DFT results

[DFT (r2SCAN)] ErCu3S3 (R-3): unit cell volume (hexagonal axes) = 721.6 Å³, number of formula units Z = 6
[DFT (LDA)] rhombohedral PbGe₂Si₃N₈ (R-3m): unit cell volume (hexagonal axes, Z = 3) = 408.9 Å³